When electrons in the conduction band of ZnO in P6₃mc is calculated with r²SCAN + SOC, the S (300 K, doping 1e+18 cm⁻³) is -276 uV/K and the S (300 K, doping 1e+19 cm⁻³) is -106 uV/K. We ran HSE06 + SOC on holes in SrS in Pm-3m and found that its S (600 K, doping 1e+18 cm⁻³) is 624 uV/K, its S (600 K, doping 1e+19 cm⁻³) is 426 uV/K, its S (600 K, doping 1e+20 cm⁻³) is 235 uV/K and its S (600 K, doping 1e+21 cm⁻³) is 90 uV/K.